First-principles data

millerite (nickel(II) sulfide) / r2SCAN0 (remark: in its own antiferromagnetic order) / magnetic moment: 0.00 μB/atom
Ir2BaF12 (P-1, no. 2) / r2SCAN+rVV10 / magnetic moment: 0.00 μB/atom